ZnSr2AsN [P2_1/m, #11]
functional: r2SCAN with spin–orbit coupling
remark: The undoped crystal's own electrons and holes change the coefficient by 10 μV/K or more up to 10¹⁸ per cm³ at 900 K, and the second set's often at heavier doping and lower temperature too. Those values hang on the gap, and on giving electrons and holes the same relaxation time. r2SCAN usually makes a gap too narrow
Seebeck coefficient S of the undoped material at 600 K: 475 μV K⁻¹
Seebeck coefficient S of the undoped material at 900 K: 331 μV K⁻¹